According to DFT-r2SCAN, La2Ir2Si2C [C2/m] has a density of states at the Fermi level with spin-orbit coupling of 0.54 per eV per atom and a cohesive energy with SOC of 6.20 eV atom⁻¹.

According to DFT-r2SCAN, Nb6Mo5Pt [Immm] has a density of states at the Fermi level with spin-orbit coupling of 0.47 per eV per atom.

At the DFT-r2SCAN level, Ni12Pt2Ge7 [P-6] shows a density of states at the Fermi level with spin-orbit coupling of 0.36 per eV per atom.

At the DFT-r2SCAN level, Rh4PtGa [Cmmm] shows a density of states at the Fermi level with spin-orbit coupling of 1.05 per eV per atom.